Computed values

PtGeTe [No. 61]
functional: DFT (r2SCAN)
electric field gradient (EFG) V_zz at germanium nuclei: 11.8 ×10²¹ V/m²
electric field gradient asymmetry η at the germanium nucleus: 0.34
magnitude of the Ge quadrupole coupling constant: 56.1 MHz
highest ν_NQR(Ge): 9.27 MHz
electric field gradient (EFG) V_zz at tellurium nuclei: 6.28 ×10²¹ V/m²
electric field gradient asymmetry η at the tellurium nucleus: 0.58

NaNd₂OsO₆ [No. 14]
functional: r2SCAN shifted to the HSE06 gap
long-wavelength refractive index: 2.13
high-frequency dielectric constant: 4.55
optical constant n at 589 nm: 2.22
birefringence Δn at long wavelengths: 0.051
Δn at 589 nm: 0.052
V_d: 13

Au₃Ga₂Bi [No. 59]
functional: hybrid DFT (HSE06)
theoretical band gap: 0.00 eV

Cr₃Mn [No. 123]
functional: DFT (r2SCAN)
mean imaginary dielectric constant ε₂ due to interband transitions at wavelengths of 800 to 2500 nm: 22

BaMg₂Sb₂(0001) covered by barium hexafluorotitanate (112̄0)
functional: r2SCAN+rVV10
ideal work of separation: 0.50 J m-2
minimum atom–atom distance between film and substrate: 1.96 angstrom
dipole-induced potential shift at the interface: 0.20 eV

YHfSbO₆ [No. 163], conduction electrons
functional: r2SCAN + SOC
thermoelectric power (TEP) at 900 K with doping of 1e+18 per cubic centimetre: -670 μV K⁻¹
thermoelectric power (TEP) at 900 K with doping of 1e+19 per cubic centimetre: -473 μV K⁻¹
thermoelectric power (TEP) at 900 K with doping of 1e+20 per cubic centimetre: -290 μV K⁻¹
thermoelectric power (TEP) at 900 K with doping of 1e+21 per cubic centimetre: -154 μV K⁻¹

Sb₄As₃ [No. 166]
functional: r2SCAN+D4
net spin moment: 0.00 Bohr magnetons per atom

Sr4PtTi3O12 [P4/m], holes
functional: HSE06 + SOC
thermoelectric power (TEP) at 300 K with doping of 1e+18 per cubic centimetre: 652 μV K⁻¹
thermoelectric power (TEP) at 300 K with doping of 1e+19 per cubic centimetre: 454 μV K⁻¹
thermoelectric power (TEP) at 300 K with doping of 1e+20 per cubic centimetre: 260 μV K⁻¹
thermoelectric power (TEP) at 300 K with doping of 1e+21 per cubic centimetre: 81 μV K⁻¹

GeAs₄Te₇ [No. 164]
functional: r2SCAN + SOC
remark: The undoped crystal's own electrons and holes change the coefficient by 10 μV/K or more up to 10¹⁸ per cm³ at 300 K, up to 10¹⁹ at 600 K and up to 10²⁰ at 900 K, and the second set's often at heavier doping and lower temperature too. Those values, of which some even have their sign reversed, hang on the gap, and on giving electrons and holes the same relaxation time. r2SCAN usually makes a gap too narrow
intrinsic thermopower at 300 K with a scattering rate proportional to the density of states: -147 μV K⁻¹

WNi₄Cu [No. 216]
functional: r2SCAN+SOC
volume: 11.4 A^3/atom

Na₃Li₃Fe₂(CO₃)₂(PO₄)₂ [No. 1]
functional: r2SCAN+U
theoretical smallest direct gap: 3.40 eV

K₄Au₇Ge₂ [No. 166], Ga-for-Ge substitution (Ga_Ge), 1 in 4
functional: DFT (LDA)
remark: doubtful: it includes the strain energy of another functional's geometry
substitution energy: 0.15 eV

ErGa₂ [No. 191]
functional: DFT (r2SCAN)
ω_p: 5.04 eV
RMS Fermi velocity: 7.47 ×10⁵ m/s
figure of merit ρ_0λ: 15.0 ×10⁻¹⁶ Ω m²
ω_p,min: 4.38 eV
maximum plasma frequency: 5.34 eV
electrical resistivity times electron mean free path (ρ·λ) for transport along the best axis: 13.8 ×10⁻¹⁶ Ω m²

NdAsO₄ [No. 141]
functional: r2SCAN+rVV10
remark: 4f moments left out
net spin moment: 0.00 Bohr magnetons per atom

GeTaTe₆ [No. 12]
functional: r2SCAN+rVV10
electric field gradient (EFG) V_zz at germanium nuclei: -11.6 ×10²¹ V/m²
electric field gradient asymmetry η at the germanium nucleus: 0.14
magnitude of the Ge quadrupole coupling constant: 55.0 MHz
highest ν_NQR(Ge): 9.16 MHz
electric field gradient (EFG) V_zz at tantalum nuclei: -14.8 ×10²¹ V/m²
electric field gradient asymmetry η at the tantalum nucleus: 0.47

YFeNiGe₂ [No. 119]
functional: r2SCAN + SOC
anisotropy constant K: -0.71 MJ/m³
MAE: -0.36 meV per magnetic atom

tetradymite-type Sb₂Te₂Se, vanadium-for-Sb substitution
functional: r2SCAN+rVV10 with HSE06 band edges
no. of unpaired electrons for defect charge 0: 2
no. of unpaired electrons for defect charge -1: 3

GeNb₂Te₄ [No. 14]
functional: r2SCAN+rVV10
volume: 26.4 A^3/atom

CdSO₄·H₂O [No. 14], C-for-O substitution (C_O), site 4e at 0.11 0.74 0.61
functional: r2SCAN with HSE06 band edges
ε(2+/1+) − E_v: 1.94 eV
E_c − ε(2+/1+): 3.68 eV
ε(1+/0) − E_v: 2.75 eV
E_c − ε(1+/0): 2.87 eV
ε(0/1-) − E_v: 3.69 eV
E_c − ε(0/1-): 1.93 eV

C₄H₆N₆O₃ [No. 15], at 3 GPa
functional: rVV10
hole effective mass (harmonic mean over directions): 3.524 m_0

SrRuO4 [I41/amd]
functional: DFT (r2SCAN)
volume: 16.6 A^3/atom

Au₂Ag₃ [No. 71]
functional: MACE-MPA-0 (machine-learned potential)
E_f: -0.05 eV per atom

YInO₃ [No. 185], native In interstitial (Inᵢ), in the growth that favours it most
functional: r2SCAN with HSE06 band edges
remark: further charges may be stable
formation energy in the +3 charge state with the Fermi level at the valence band maximum: -3.71 eV
formation energy in the +1 charge state with the Fermi level at the valence band maximum: 2.11 eV

MnP-type VAs
functional: DFT (PBEsol)
net spin moment: 0.00 Bohr magnetons per atom